compound; space group; theory; result
Au₂CuAsSe₄; I4̄2m; MACE-MPA-0 (machine-learned potential); "volume of the conventional unit cell 400.9 Å³; number of formula units Z 2"
NiIrCa₂O₆; I4/m; SevenNet-0 (machine-learned potential); "volume of the conventional unit cell 235.7 Å³; number of atoms in the cell 20"
MgNaRbSb; P4/nmm; r2SCAN; "volume of the conventional unit cell (Z = 2) 291.4 Å³; volume per atom 36.43 Å³"
Fe₅Na₃O₈; P4̄; r2SCAN; "volume of the conventional unit cell 203.0 Å³; number of atoms in the cell 16"
Au₃Pt; P4/mmm; PET-OMat-S (machine-learned potential); "volume of the conventional unit cell 69.04 Å³; number of formula units Z 1; volume per atom 17.26 Å³"
W2MoSi; Ama2; PBEsol; "volume of the conventional unit cell 233.4 Å³; number of atoms in the cell 16; volume per atom 14.59 Å³"
Ag2AlGaTe4; I-4; PBE; "volume of the conventional unit cell 504.5 Å³; number of formula units Z 2"
SnSi₅Ge₆; Pm; PBE; "volume of the conventional unit cell (12 atoms) 277.1 Å³; volume per atom 23.09 Å³"
WNbCN; Pmma; TPSS; "volume of the conventional unit cell 85.14 Å³; number of formula units Z 2"
Pd₂V; Immm; r2SCAN; volume of the conventional unit cell (6 atoms) 84.68 Å³
Ga₃BP₄; R3m; MACE-MPA-0 (machine-learned potential); "volume of the conventional unit cell (hexagonal axes) 443.5 Å³; number of atoms in the cell 24"
SiCN₂; Pmn2₁; optB88-vdW; "volume of the conventional unit cell (8 atoms) 72.53 Å³; volume per atom 9.066 Å³"
HgSe₂; Pa3̄; WC; volume of the conventional unit cell (12 atoms) 299.7 Å³
MnCoFe₂; P4/mmm; MEAM (force field); "volume of the conventional unit cell (4 atoms) 47.15 Å³; volume per atom 11.79 Å³"
Cu3Au-type Cu₃Pt; -; EAM (force field); "volume of the conventional unit cell 47.19 Å³; number of atoms in the cell 4"
AlPd₃; Pm3̄m; PBEsol; "volume of the conventional unit cell 57.05 Å³; number of atoms in the cell 4; volume per atom 14.26 Å³"